At the DFT (r2SCAN) level, Mn2 Ni5 Sb1 (space group I4/mmm) shows a V/N of 12.2 Å^3/atom.

According to hybrid DFT (HSE06), RbPbI3 (space group Pnma) has a calculated bandgap energy of 3.13 eV.

At the DFT (r2SCAN) level, Ba2CaTeO6 (space group Fm-3m) shows an average linear thermal expansion coefficient at 100 K of 6.8 ppm/°C, an average linear thermal expansion coefficient at 200 K of 9.4 ppm/°C, an average linear thermal expansion coefficient at room temperature of 10.6 ppm/°C, an average linear thermal expansion coefficient at 400 K of 11.3 ppm/°C, an average linear thermal expansion coefficient at 500 K of 11.7 ppm/°C and an average linear thermal expansion coefficient at 700 K of 12.0 ppm/°C.

According to DFT (r2SCAN), As11 Ga9 Mg3 (space group R3m) has a net magnetic moment μ of 0.00 μ_B/atom.